formula; space group; method; result
Na2NpTe4Y; P2/m; r²SCAN+rVV10; maximum local spin magnetic moment μ_spin within a sphere 3.84 μ_B
NpTe6Tl3U2; C2/m; r²SCAN+rVV10; maximum local spin magnetic moment μ_spin within a sphere 3.88 μ_B
SrCuMnS3; P21/m; r2SCAN; maximum local spin magnetic moment μ_spin within a sphere 3.76 μ_B
CuHf5Mn4; P4/mmm; r2SCAN; maximum local spin magnetic moment μ_spin within a sphere 3.46 μ_B
Ca3MnS8Y3; R-3m; r2SCAN; maximum local spin magnetic moment μ_spin within a sphere 4.42 μ_B
AsNaO5V; P2_1/c; r²SCAN+U; "maximum local spin magnetic moment μ_spin within a sphere 0.73 μ_B; energy difference E_non-AM − EAM between the most stable non-altermagnetic and altermagnetic orders -4.1 meV per magnetic atom"
Ba2NpRb3Se6; C2/m; r²SCAN+rVV10; maximum local spin magnetic moment μ_spin within a sphere 2.66 μ_B
FeGe2RuY; I-4m2; r2SCAN; maximum local spin magnetic moment μ_spin within a sphere 2.79 μ_B
FeIn5Ti; P4/mmm; r2SCAN; maximum local spin magnetic moment μ_spin within a sphere 2.44 μ_B
MnP3Pt7Y2; I-4m2; r2SCAN; maximum local spin magnetic moment μ_spin within a sphere 4.32 μ_B
CrIn2MnO6; P1; r²SCAN+U; maximum local spin magnetic moment μ_spin within a sphere 3.40 μ_B
GdNbO4; P2/c; r2SCAN; maximum local spin magnetic moment μ_spin within a sphere 6.88 μ_B